First-principles data

- Rh2Ti (Pnma, orthorhombic): r²SCAN wavelength at the reflectance minimum 540 nm, reflectance at the dip minimum 55 %
- Pt6Ca2GeP (Pmmn, orthorhombic): r²SCAN wavelength at the reflectance minimum 620 nm, reflectance at the dip minimum 49 %
- AuY4Te2Se (P2/m, monoclinic): r2SCAN+rVV10 wavelength at the reflectance minimum 390 nm, reflectance at the dip minimum 26 %
- ZnCo2Fe (P4/mmm, tetragonal): r²SCAN wavelength at the reflectance minimum 510 nm, reflectance at the dip minimum 53 %
- TaCu2Ge (P4/mmm, tetragonal): r²SCAN wavelength at the reflectance minimum 740 nm, reflectance at the dip minimum 43 %
- Sr2Pd4GeAs3 (P-4m2): r²SCAN wavelength at the reflectance minimum 410 nm, reflectance at the dip minimum 21 %
- AgAuTe (F-43m): r²SCAN wavelength at the reflectance minimum 670 nm, reflectance at the dip minimum 34 %
- PtFeBa2O6 (Fm-3m, cubic): r2SCAN+U wavelength at the reflectance minimum 490 nm, reflectance at the dip minimum 17 %
- Bi2SnMg8 (C2/m, monoclinic): r²SCAN wavelength at the reflectance minimum 740 nm, reflectance at the dip minimum 65 %
- Zn2RhMg3Y3 (P-62m, hexagonal): r²SCAN wavelength at the reflectance minimum 420 nm, reflectance at the dip minimum 42 %
- Pb2CdHgCa4 (R-3m, rhombohedral): r²SCAN wavelength at the reflectance minimum 440 nm, reflectance at the dip minimum 48 %
- AgPdBa3 (Cmcm, orthorhombic): r²SCAN wavelength at the reflectance minimum 420 nm, reflectance at the dip minimum 30 %